Calculated properties

Hg3In4S in R-3m, (01-12) surface | r²SCAN+rVV10 | work function Φ: 4.1 eV
CdF6Pa in #225 | r²SCAN shifted to the HSE06 gap | direct optical absorption onset E_onset at 10 μm⁻¹: 5.46 eV | coefficient of direct absorption for 589 nm light: 0.00 per μm | theoretical maximum power conversion efficiency of a 0.5 μm thick solar cell from direct absorption: 0.0 %
AlBa2Mg16 in #160 | DFT (r2SCAN) | K0: 33 GPa
Ag6InSr2Zn in #12 | DFT (r2SCAN) | energy width ΔE of the hyperbolic window: 0.00 eV | average interband contribution to Im(ε) in the 800–2500 nm range: 41
Ta2O5-Ga2O3-GeO2 glass (26.1 mol% GeO2 and 14.8 mol% Ga2O3, balance Ta2O5) | DFT (r2SCAN) (remark: a learned potential made the glass) | static relative permittivity: 14.342
La2Mg2Pd in #139, -1.5% biaxial strain in the (001) plane | PET-MAD-S 1.6 (machine-learned potential) | E(ε) − E(0): 1.546 meV/atom | half-trace of the in-plane stress tensor (compression negative): -0.610 GPa
Hf2InPd2Sb in #122 | DFT (r2SCAN) | C11: 197 GPa | C12: 99.2 GPa | C13: 99.2 GPa | C33: 193 GPa | C44: 69.7 GPa | C66: 69.3 GPa
In5N3Sb2 in #166, on the lattice of In5N3As2 | DFT-PBEsol | minimum optical phonon frequency ω_min at the Γ point (imaginary modes negative): 50.21 cm^-1